Calculations on monoclinic C2H10N2O6P2Zn2 in P21/c, monoclinic with r2SCAN+rVV10 yield an average Bader charge of N of -1.20 e, an average Bader charge of H of 0.08 e, an average Bader charge of Zn of 1.36 e, an average Bader charge of C of 0.33 e, an average Bader charge of P of 3.67 e and an average Bader charge of O of -1.53 e.

Calculations on rhombohedral Pu2AsS in R-3m, rhombohedral with r²SCAN yield an average Bader charge of Pu of 1.51 e, an average Bader charge of As of -1.59 e and an average Bader charge of S of -1.43 e.

With r2SCAN+rVV10, we obtain for monoclinic Pb3Fr2I8 in C2/m, monoclinic an average Bader charge of Fr of 0.84 e, an average Bader charge of Pb of 1.02 e and an average Bader charge of I of -0.59 e.

With r²SCAN, we obtain for orthorhombic Y3Gd5O12 in I212121, orthorhombic an average Bader charge of Gd of 2.12 e, an average Bader charge of Y of 2.22 e and an average Bader charge of O of -1.44 e.

With r2SCAN+rVV10, we obtain for orthorhombic K8As2Te in Immm, orthorhombic an average Bader charge of K of 0.71 e, an average Bader charge of As of -2.07 e and an average Bader charge of Te of -1.57 e.

With r²SCAN, we obtain for tetragonal Ru2TmSi2 in I4/mmm, tetragonal an average Bader charge of Tm of 1.75 e, an average Bader charge of Ru of -1.18 e and an average Bader charge of Si of 0.30 e.

Calculations on monoclinic C12H13IN2O4 in P21, monoclinic with r2SCAN+rVV10 yield an average Bader charge of C of 0.30 e, an average Bader charge of H of 0.32 e, an average Bader charge of O of -1.27 e, an average Bader charge of N of -1.36 e and an average Bader charge of I of 0.09 e.

Calculations on rhombohedral In7Te10 in R32, rhombohedral with r2SCAN+rVV10 yield an average Bader charge of In of 0.77 e and an average Bader charge of Te of -0.54 e.